Simulation summary

We ran r2SCAN on an oxygen self-interstitial (O$_{i}$) in Ba$_{4}$Pm$_{2}$Cu$_{5}$TaO$_{14}$ (space group P4/mbm) (remark: 4f moments left out) and found that its binding energy E$_{b}$ of one inserted O atom is 1.16 eV, its volume occupied by a single inserted O atom is -0.1 Å^3, its net cell magnetic moment change ΔM for one added O atom is 0.00 Bohr magnetons and its unsigned volume change induced by one extra oxygen atom is 0.1 Å^3.